Simulation summary

crystal, space group, theory, modulus of rigidity [GPa], Young modulus [GPa], transverse contraction ratio, ρ_calc [g/cm^3], hydrostatic bulk modulus [GPa], A_U
LaY5S6, C2/m, r²SCAN, 45.6, 118, 0.30, 4.92, 96.6, 2.8